Cd3NpO6 (space group R-3, rhombohedral) / r2SCAN+U / net magnetic moment 0.0 μB/atom
ScSbTe3 (space group R3m) / r2SCAN / net magnetic moment 0.0 μB/atom